Simulation summary

At the DFT-r2SCAN level, Mn4Ni2As (P4/mmm, no. 123) shows a bulk modulus of 90 GPa.
At the r2SCAN+rVV10 level, Sr3Ga3Al (Imm2, no. 44) shows a bulk modulus of 38 GPa.
According to DFT-r2SCAN, ZnIn2Ga2O7 (P63mc, no. 186) has a bulk modulus of 187 GPa.
At the r2SCAN+U level, BiW7(P2O7)8 (P-1, no. 2) shows a bulk modulus of 57 GPa.
According to DFT-r2SCAN, TiBi2 (Fddd, no. 70) has a bulk modulus of 79 GPa.
According to DFT-r2SCAN, FeCoAl (I4mm, no. 107) (remark: doubtful) has a bulk modulus of 150 GPa.
According to DFT-PBEsol, NaTlS2 (C2/m) has a bulk modulus of 45 GPa.
At the DFT-r2SCAN level, Ba2AuZn3Ga4 (P-4m2) shows a bulk modulus of 55 GPa.